DFT results

Compound; Space group; Method; Result
Ti₂ReB₂; P4/mbm; HSE06; "volume of the unit cell 110.1 Å³; number of formula units Z 2"
Cu₂Hg₄Al₂Te₃Se₅; Pm; PET-OMat-S (machine-learned potential); "unit cell volume 453.2 Å³; number of atoms in the cell 16; volume per atom 28.33 Å³"